{"compound": "Ti3GaN", "space_group": "P4/mbm, #127", "method": "DFT-r2SCAN", "absorption of a small sphere in water (400 to 700 nm) [μm²/μm³]": 14, "absorption of a small sphere in water (700 to 1350 nm) [μm²/μm³]": 4.9}
{"compound": "Ca2Ni4InSn3", "space_group": "P-4m2, #115", "method": "DFT-r2SCAN", "absorption of a small sphere in water (400 to 700 nm) [μm²/μm³]": 28, "absorption of a small sphere in water (700 to 1350 nm) [μm²/μm³]": 6.5}
{"compound": "Ca4Ga2Sn5", "space_group": "P2/m, #10", "method": "DFT-r2SCAN", "absorption of a small sphere in water (400 to 700 nm) [μm²/μm³]": 13, "absorption of a small sphere in water (700 to 1350 nm) [μm²/μm³]": 7.2}
{"compound": "La4PdAl12", "space_group": "Im-3m, #229", "method": "DFT-r2SCAN", "absorption of a small sphere in water (400 to 700 nm) [μm²/μm³]": 12, "absorption of a small sphere in water (700 to 1350 nm) [μm²/μm³]": 4.2}
{"compound": "SrIrO3", "space_group": "C2/c, #15", "method": "DFT-r2SCAN", "absorption of a small sphere in water (400 to 700 nm) [μm²/μm³]": 20, "absorption of a small sphere in water (700 to 1350 nm) [μm²/μm³]": 10}
{"compound": "CaSn3S4", "space_group": "Cmmm", "method": "DFT-r2SCAN", "absorption of a small sphere in water (400 to 700 nm) [μm²/μm³]": 8.6, "absorption of a small sphere in water (700 to 1350 nm) [μm²/μm³]": 2.3}
{"compound": "Bi3Te2Se", "space_group": "P-3m1", "method": "r2SCAN+rVV10", "absorption of a small sphere in water (400 to 700 nm) [μm²/μm³]": 6.1, "absorption of a small sphere in water (700 to 1350 nm) [μm²/μm³]": 1.8}
{"compound": "Ni13Ga9", "space_group": "C2/m, #12", "method": "DFT-r2SCAN", "absorption of a small sphere in water (400 to 700 nm) [μm²/μm³]": 24, "absorption of a small sphere in water (700 to 1350 nm) [μm²/μm³]": 4.7}
{"compound": "Y3NiPt2Sn3", "space_group": "P-62m, #189", "method": "DFT-r2SCAN", "absorption of a small sphere in water (400 to 700 nm) [μm²/μm³]": 13, "absorption of a small sphere in water (700 to 1350 nm) [μm²/μm³]": 3.9}
{"compound": "Sc5SiS4", "space_group": "I4/m", "method": "DFT-r2SCAN", "absorption of a small sphere in water (400 to 700 nm) [μm²/μm³]": 19, "absorption of a small sphere in water (700 to 1350 nm) [μm²/μm³]": 20}
{"compound": "Ti2MoNi", "space_group": "P4/mmm", "method": "DFT-r2SCAN", "absorption of a small sphere in water (400 to 700 nm) [μm²/μm³]": 10, "absorption of a small sphere in water (700 to 1350 nm) [μm²/μm³]": 4.0}